rhombohedral MoB3 (#166)
functional: PBEsol
density of states within about 0.2 eV of the Fermi level: 0.120 states/eV per atom
shear modulus (Hill average): 231.3 GPa
Young's modulus (Hill average): 545.2 GPa
elastic constant C11: 618.7 GPa
elastic constant C12: 110.1 GPa
elastic constant C13: 166.4 GPa

orthorhombic NbIrSi (#74)
functional: PBEsol
density of states within about 0.2 eV of the Fermi level: 0.515 states/eV per atom

TiPtCu (P-6m2)
functional: r2SCAN
density of states within about 0.2 eV of the Fermi level: 0.932 states/eV per atom
mean Fermi velocity: 4.189 10⁵ m/s
Drude plasma energy (mean over directions): 6.024 eV
Drude plasma energy (in the basal plane): 5.436 eV
Drude plasma energy (along c): 7.055 eV
resistivity times mean free path, ρλ (mean over directions): 6.510 10⁻¹⁶ Ω m²

hexagonal VSe (#187)
functional: LDA
density of states within about 0.2 eV of the Fermi level: 0.844 states/eV per atom
mean Fermi velocity: 3.137 10⁵ m/s

hexagonal ZrAlGe (#189)
functional: PBEsol
density of states within about 0.2 eV of the Fermi level: 0.656 states/eV per atom

orthorhombic La2PtPb3 (#44)
functional: HSE06
density of states within about 0.2 eV of the Fermi level: 0.446 states/eV per atom

Sr2LaTe3 (P-3m1), (11-20) surface, 9.2 Å film
functional: PBEsol
density of states within about 0.2 eV of the Fermi level: 0.370 states/eV per atom

CaScLi2Ga2 (P-3m1)
functional: PBEsol
density of states within about 0.2 eV of the Fermi level: 0.622 states/eV per atom
shear modulus (Hill average): 27.09 GPa
Young's modulus (Hill average): 66.77 GPa
elastic constant C11: 99.71 GPa
elastic constant C12: 25.26 GPa
elastic constant C13: 15.67 GPa